α-cristobalite silicon dioxide
functional: r2SCAN
static relative permittivity: 4
experiment: static permittivity = 3.81 (cristobalite, ceramic, microwave frequency)

K2LiMnH6 [P-3m1, #164]
functional: HSE06
calculated lowest direct bandgap: 2.87 eV

Th2O(AsO3)(AsO4) [Cm, #8]
functional: r2SCAN
effective hole mass along a direction tilted 8° from the normal to the b–c plane: 1.5 mₑ
hole effective mass at 8° from the c axis: 9.7 mₑ
mh* (∥ b): 20 mₑ

Mg4Au3 [R-3m, #166]
functional: r2SCAN
elastic modulus c11: 128 GPa
elastic modulus c12: 57.5 GPa
elastic modulus c13: 43.4 GPa
elastic modulus c33: 126 GPa
elastic modulus c44: 35.4 GPa
elastic modulus c14: -5.6 GPa

Y3C2 [P-3m1, #164]
functional: r²SCAN+rVV10
E_exf per unit area: 88.7 meV/Å²
exfoliation energy: 202 meV atom⁻¹
density of states D(EF) of the free-standing layer: 0.56 per eV per atom
monolayer work function: 3.81 eV
layer thickness between outermost atomic planes: 5.43 Å

Sr3Sn2Si2 [Immm, #71]
functional: r2SCAN
electric field gradient Vzz at Sn: -18.2 ×10²¹ V/m²
EFG asymmetry (Sn): 0.36
electric field gradient Vzz at Si: -3.46 ×10²¹ V/m²
EFG asymmetry (Si): 0.35

Pt7In [Fm-3m]
functional: r2SCAN
B0: 244 GPa

LaPd2Al5 [Immm, #71]
functional: r2SCAN
D(EF): 0.30 per eV per atom